La₄GePS₂ (space group No. 10) by r2SCAN+rVV10 -> plasma frequency 3.27 eV, root-mean-square Fermi velocity 6.42 ×10⁵ m/s, figure of merit ρ0λ 29.5 ×10⁻¹⁶ Ω m², minimum plasma frequency 3.25 eV, largest principal plasma frequency 3.28 eV, resistivity–mean free path product along the best axis 29.1 ×10⁻¹⁶ Ω m²
Ag3SiS4 (space group Pmn21) by r2SCAN -> plasma frequency 1.69 eV, root-mean-square Fermi velocity 1.82 ×10⁵ m/s, figure of merit ρ0λ 33.4 ×10⁻¹⁶ Ω m², minimum plasma frequency 1.12 eV, largest principal plasma frequency 2.41 eV, resistivity–mean free path product along the best axis 17.1 ×10⁻¹⁶ Ω m²